First-principles data

compound, space group, functional, result
Co2NiCu2Al5, #8, SevenNet-l3i5 (machine-learned potential), volume of the conventional unit cell 268.8 Å³; number of atoms in the cell 20
V3Mo13, #38, r²SCAN, unit cell volume 485.5 Å³; number of formula units Z 2
potassium metaantimonate (KSbO3), #227, r²SCAN, unit cell volume (80 atoms) 1158 Å³; volume per atom 14.47 Å³
FeAlSi, #12, PBEsol, volume of the conventional unit cell 161.4 Å³; number of atoms in the cell 12
lonsdaleite (carbon), #194, PET-OMat-S (machine-learned potential), cell volume (4 atoms) 22.94 Å³; volume per atom 5.736 Å³
FeGaGe2, #65, r²SCAN, unit cell volume 127.7 Å³; number of atoms in the cell 8
Cu2HgGeTe2Se2, #5, r²SCAN, unit cell volume (Z = 2) 413.8 Å³
Ca5Ga2Sb6, Pbam, r2SCAN+rVV10, unit cell volume 747.0 Å³; number of atoms in the cell 26
CrAsS, #198, r2SCAN+rVV10, unit cell volume 208.3 Å³; number of formula units Z 4; volume per atom 17.36 Å³
Ce15B8N25, #167, BLYP, cell volume (hexagonal axes) 3836 Å³; number of atoms in the cell 288
MgNi2Ga, #225, PBEsol, volume of the conventional unit cell 199.3 Å³; number of formula units Z 4; volume per atom 12.46 Å³
Sc2TcGe2, #12, r²SCAN, volume of the conventional unit cell (20 atoms) 367.6 Å³